Calculated properties

Ag3AsO4 (P-43n) by MN15-L -> N(E) within ~0.4 eV of E_F 0.216 states/eV per atom